DFT results

PET-OMAD-S (machine-learned potential) predicts that Lu3Sc3Al2N [Fmm2] has a unit cell volume (Z = 4) of 730.1 Å³.
r2SCAN+SOC gives Hf4Ru5Li [P4/mmm] a unit cell volume (Z = 1) of 160.2 Å³ and a volume per atom of 16.02 Å³.
DFT-PBEsol gives Cr5Cu [Cmmm] a unit cell volume of 134.7 Å³, a number of atoms in the cell of 12 and a volume per atom of 11.22 Å³.
DFT-HSE06 predicts that BaPtCuGe2 [I-4m2] has a unit-cell volume of 212.5 Å³ and a number of formula units Z of 2.
DFT-r2SCAN predicts that CsBrCl2 [R-3m] has a conventional cell volume (hexagonal axes) of 401.5 Å³, a number of atoms in the cell of 12 and a volume per atom of 33.46 Å³.
r2SCAN+rVV10 gives FePtCoNi5 [P4/mmm] a unit cell volume (Z = 1) of 90.34 Å³ and a volume per atom of 11.29 Å³.
r2SCAN+rVV10 gives CaSn2S5 [Pmmn] a unit-cell volume (Z = 2) of 428.5 Å³ and a volume per atom of 26.78 Å³.
rVV10 gives LaYH2I4 [C2/m] a conventional cell volume (32 atoms) of 912.8 Å³.
PET-MAD-S 1.6 (machine-learned potential) gives YHfZr2 [Cmmm] a unit cell volume of 198.0 Å³ and a number of formula units Z of 2.
DFT (LDA) predicts that SrCaNi5Zn5 [Cmm2] has a conventional cell volume of 351.1 Å³ and a number of atoms in the cell of 24.
r2SCAN+rVV10 gives β-PdH a unit cell volume of 68.16 Å³, a number of formula units Z of 4 and a volume per atom of 8.520 Å³.
DFT-PBE predicts that Si7Ge2C2Sn3 [Cm] has a volume of the unit cell of 568.5 Å³ and a number of formula units Z of 2.
SevenNet-l3i5+D3(BJ) (machine-learned potential) gives InAlSb2 [Pmn21] a conventional cell volume of 254.6 Å³, a number of formula units Z of 2 and a volume per atom of 31.83 Å³.
DFT-HSE06 predicts that BaPt3 [R-3m] has a cell volume (hexagonal axes) of 295.1 Å³ and a number of atoms in the cell of 12.
r2SCAN+D4 predicts that DySCl [Pmmn] has a volume of the unit cell (Z = 2) of 160.3 Å³.
DFT-r2SCAN predicts that Li2TaO3 [Pc] has a cell volume (Z = 8) of 447.4 Å³.
r2SCAN+D3(BJ) gives Ag8Ge [I4/mmm] a unit cell volume (Z = 2) of 303.8 Å³ and a volume per atom of 16.88 Å³.
HSEsol gives Li2Ti3Pd2AuIn3 [I4mm] a unit cell volume (Z = 2) of 370.5 Å³ and a volume per atom of 16.84 Å³.
DFT-r2SCAN gives hcp Ru [P63/mmc] a cell volume (2 atoms) of 26.98 Å³.
r2SCAN+rVV10 predicts that RbNbI6 [C2/c] has a unit cell volume (Z = 4) of 1255 Å³.
r2SCAN+rVV10 gives MgTiPt2 [P4/mmm] a unit cell volume (Z = 1) of 61.20 Å³.
PET-OMat-S (machine-learned potential) predicts that Mn [Fm-3m] has a volume of the conventional unit cell (4 atoms) of 44.71 Å³.
BLYP gives Mn5Si3-type Y5Si3 a unit cell volume (Z = 2) of 409.9 Å³.
DFT-r2SCAN gives Zr2Pt2GaSb [I-42d] a cell volume V of 497.5 Å³ and a number of formula units Z of 4.
DFT-r2SCAN predicts that MoCu3 [P3] has a unit cell volume (Z = 20) of 1007 Å³.
SCAN gives Na2In2GeSe6 [Cc] a unit cell volume (Z = 4) of 1274 Å³.
DFT-PBEsol gives SnSi3O8 [Cmmm] a volume of the conventional unit cell (24 atoms) of 213.2 Å³.
r2SCAN+rVV10 predicts that GePN3 [P21] has a unit cell volume of 118.2 Å³ and a number of atoms in the cell of 10.
DFT-PBE predicts that DyNiPb4 [Cmcm] has a unit cell volume (Z = 4) of 637.4 Å³ and a volume per atom of 26.56 Å³.
DFT-r2SCAN gives CaAgGe2O6 [C2/c] a volume of the unit cell (Z = 4) of 548.0 Å³ and a volume per atom of 13.70 Å³.
HSE06+D3 gives CdZnS2 [I-42d] a conventional cell volume of 347.0 Å³ and a number of formula units Z of 4.
DFT-r2SCAN gives NdNi4B [P6/mmm] a cell volume of 151.4 Å³ and a number of atoms in the cell of 12.